Computed values

With r2SCAN, we obtain for tetragonal Ca₃Cu₂FeN₄ [P4̄m2, tetragonal] a largest atomic moment of 2.09 μB, a magnetisation of 0.00 T, a size of the spin polarisation at Fermi level of 0.0 % and a lead of parallel spins over the best other order of -276 meV per magnetic atom.
With PBE, we obtain for NdAl2Si2 [P-3m1] a density of 3.99 g/cm³, an energy above competing phases of 9 meV/atom and a states at Fermi level of 0.35 per eV per atom.
Calculations on Chevrel-phase AgMo₆S₈ with r2SCAN yield a spin polarisation of the current, negative for the minority spin of 0.0 %, a lowest plasma frequency of any direction of 1.60 eV, a highest plasma frequency of any direction of 1.94 eV, a resistivity times mean free path of 35.9 10⁻¹⁶ Ω m², a resistivity times mean free path, along the best axis of 29.7 10⁻¹⁶ Ω m² and a resistivity times mean free path, along the worst axis of 40.1 10⁻¹⁶ Ω m².
Calculations on NaNGeO [R3m] with LDA yield a lowest optical phonon at the zone centre (negative if imaginary) of 72.43 cm⁻¹.
With PBE, we obtain for hexagonal FeNiP [P6̄2m, hexagonal] a magnetic moment of 0.00 μB per atom.
With HSE06, we obtain for orthorhombic KAuS [Cmcm, orthorhombic] a static dielectric constant of 12.8.
With r2SCAN+rVV10, we obtain for Na2PdAs [Cmcm] a magnetic moment of 0.00 μB per atom.
Calculations on Th2Au2Cd [P4/mbm] with r2SCAN yield a volume of 25.6 Å³ per atom.